Simulation summary

ZrCoSi (Pnma) was studied in DFT (r2SCAN), where its energy of formation equals -0.81 eV per atom.
Within DFT (r2SCAN), TlPt2S3 (P-3m1) is found to have a gap slope with pressure of -139 meV/GPa, a calculated gap slope with log volume of 3.40 eV, a calculated least direct gap slope with log volume of 3.27 eV and a hydrostatic bulk modulus of 24.5 GPa.
Within DFT (PBEsol), Nb2Fe3Co (R-3m) is found to have a net moment of 0.42 μB per atom.
Within DFT (LDA), AuInS2 (R-3m) is found to have a calculated smallest direct gap of 1.000 eV.
Mo incorporated on the As sublattice (MoAs) in Ba(AsF6)2 (P1) (Wyckoff position 1a at (0.49, 0.54, 0.26), chemical potentials most favourable to the defect) was studied in r²SCAN+rVV10 with HSE06 band edges, where its formation energy with Fermi level in mid gap equals 0.45 eV.
Within DFT (r2SCAN), Zn2SiO4-IV is found to have a distance to the next valence band of 0.00 eV.
CsTl2SeF (P2_1/m) was studied in r²SCAN+rVV10 shifted to the HSE06 gap, where its calculated onset above band gap equals 0.03 eV, its onset of direct absorption at 10 per μm equals 2.35 eV, its direct absorption at 589 nm equals 3.8 per μm and its efficiency of an ideal solar cell 0.5 μm thick by direct absorption equals 30.7 %.
ZrSi2 (Cmcm) (+3% uniaxial strain along [100]) was studied in MS-B86bl, where its density of states within about 0.2 eV of the Fermi level equals 0.261 states/eV per atom, its energy relative to the unstrained cell equals 8.945 meV/atom and its uniaxial stress, positive in tension equals 5.657 GPa.
Within DFT (r2SCAN), SrAuGa6 (P4/mmm) is found to have a unscreened plasma energy of free electrons of 5.67 eV, a least unscreened plasma energy over polarisations of 3.72 eV, a lowest plasmon of 13.62 eV, a plasmonic quality −ε1/ε2 at 633 nm of 0.12, a sunlight absorbed by an opaque piece of 35 % and a daylight through a 10 nm film of 22 %.
Within DFT (r2SCAN), ScHf2Ga9 (P4/mmm) is found to have a states at Fermi level with spin-orbit coupling of 0.29 per eV per atom.
Tm on Ag's site in Ag2Zr(SeO3)2F2 (Cmce) (site 8d at 0.22 0 0) was studied in DD-RSH-CAM (remark: further charges may be stable; 4f levels left out), where its transition level above valence band (+2/0) equals 3.75 eV and its transition level below conduction band (+2/0) equals 1.79 eV.
Within r²SCAN, with independent particles, TiMo2N2 (R-3m) is found to have a film's extinction coefficient k at 365 nm of 2.63 and a film's refractive index n at 365 nm of 3.36.
Within hybrid DFT (HSE06), BiGaTi2S6 (P2_1/m) is found to have a calculated band gap of 1.02 eV.
Within DFT (r2SCAN), Ti3Ru2Pt (P4/mmm) is found to have a bulk modulus of 221 GPa.
Mg6Ga5Ge (Cmmm) was studied in DFT (r2SCAN), where its wavelength (dip in reflectance) equals 520 nm and its reflectance (dip in reflectance) equals 65 %.
BaIrSb2 (Cmcm) was studied in r²SCAN+rVV10, where its bulk modulus equals 75 GPa.
Ag2AuZn (I4/mmm) was studied in DFT (r2SCAN), where its resistivity times mean free path along worst axis equals 11.2 ×10⁻¹⁶ Ω m².
Within DFT (r2SCAN), Sc2Au2Sn (P4/mbm) is found to have a unscreened plasma energy of free electrons of 4.14 eV, a least unscreened plasma energy over polarisations of 2.73 eV, a lowest plasmon of 12.54 eV, a sunlight absorbed by an opaque piece of 38 %, a daylight through a 10 nm film of 18 % and a width of hyperbolic range of 0.07 eV.
Within r²SCAN + SOC, Y2I3 (C2/m) is found to have a valence spin splitting of 0.00 meV, a valence spin splitting coefficient α of 0.00 eV Å, a conduction spin splitting of 0.00 meV and a conduction spin splitting coefficient α of 0.00 eV Å.
Li3YBi2 (P-3m1) was studied in DFT (r2SCAN), where its interband onset equals 1.07 eV, its sunlight absorbed by an opaque piece equals 57 %, its daylight through a 10 nm film equals 30 %, its width of hyperbolic range equals 0.00 eV and its mean interband ε2 from 800 to 2500 nm equals 2.8.
TiCr2AlC2 (P6_3/mmc) (shear strain of +2.25% between the [11-20] and [0001] directions) was studied in DFT (PBEsol), where its density of states within about 0.4 eV of the Fermi level equals 0.668 states/eV per atom, its spin polarisation near the Fermi level equals 15.53 %, its largest spin moment on one atom equals 0.660 μB, its energy relative to the unstrained cell equals 2.303 meV/atom and its shear stress equals 3.113 GPa.
Within DFT (r2SCAN), Pd2AuGa4 (C2/m) is found to have a unscreened plasma energy of free electrons of 6.78 eV, a least unscreened plasma energy over polarisations of 4.97 eV, a lowest plasmon of 13.91 eV, a plasmonic quality −ε1/ε2 at 633 nm of 0.75, a sunlight absorbed by an opaque piece of 30 % and a daylight through a 10 nm film of 31 %.
MnNb2O6 (Pbcn) was studied in r²SCAN0, where its energy of formation equals -2.85 eV per atom.
Within DFT (r2SCAN), Y2InSn (P4/mmm) is found to have a unscreened plasma energy of free electrons of 4.06 eV, a least unscreened plasma energy over polarisations of 3.93 eV, a lowest plasmon of 13.02 eV, a sunlight absorbed by an opaque piece of 44 %, a daylight through a 10 nm film of 25 % and a width of hyperbolic range of 0.00 eV.
Within hybrid DFT (HSE06), C26H28CoN4O12 (P-1) is found to have a calculated least direct gap of 3.66 eV.
Within r²SCAN with HSE06 band edges, Ge vacancy in BaGe2 (Pnma) (site 4c at 0.42 0.25 0.59) is found to have a transition level above valence band (+2/+1) of 0.06 eV, a transition level below conduction band (+2/+1) of 0.93 eV, a transition level above valence band (+1/0) of 0.36 eV and a transition level below conduction band (+1/0) of 0.63 eV.
Electron transport in Lu3TlC (Pm-3m) was studied in r²SCAN + SOC (remark: The undoped crystal's own electrons and holes change the coefficient by 10 μV/K or more up to 10²⁰ per cm³ at 300 K, up to 10²⁰ at 600 K and up to 10²¹ at 900 K, and the second set's often at heavier doping and lower temperature too. Those values hang on the overlap, and on giving electrons and holes the same relaxation time. r2SCAN can close a real gap. HSE06 gives these bands no gap), where its highest power factor over relaxation time (300 K) equals 7.5 ×10¹⁰ W/(m K² s), its highest power factor over relaxation time (600 K) equals 13 ×10¹⁰ W/(m K² s) and its highest power factor over relaxation time (900 K) equals 28 ×10¹⁰ W/(m K² s).
BaS2O7 (P-1) was studied in DFT (r2SCAN), where its distance to the next valence band equals 0.04 eV.
Within DFT (LDA), TiPtSi (F-43m) (pressurized to 8 GPa) is found to have a volume of 15.7 Å³ per atom.
Within DFT (r2SCAN), PdIrO4 (I4_1md) is found to have a mean Bader basin volume (Pd) of 11.3 Å³, a mean Bader basin volume (Ir) of 11.7 Å³ and a mean Bader basin volume (O) of 10.4 Å³.
Zr3Pd2Al4 (C2/m) was studied in DFT (r2SCAN), where its volume equals 17.8 Å³ per atom.
ordered In0.75Ga0.25N (I-42m) (biaxial ε∥ = +3%, (001) plane) was studied in DFT (r2SCAN) (remark: doubtful: the gap is so narrow that the bands may be crossed or inverted), where its calculated band gap equals 0.10 eV.